First-principles data

## Mg6ZrO8 in #225, mobile holes (h⁺)
r2SCAN+SOC results
thermopower at room temperature for a doping level of 1e+18 cm⁻³: 806 μV/K
thermopower at room temperature for a doping level of 1e+19 cm⁻³: 608 μV/K
thermopower at room temperature for a doping level of 1e+20 cm⁻³: 409 μV/K
thermopower at room temperature for a doping level of 1e+21 cm⁻³: 211 μV/K